Computed values

1. Sc2RhCuAl4 [Amm2]: r2SCAN meta-GGA elastic shear modulus 65.4 GPa, Young's modulus (Y) 164 GPa, transverse contraction ratio 0.26, ρ 4.55 g/cc, bulk modulus (K) 112 GPa, universal anisotropic index 0.55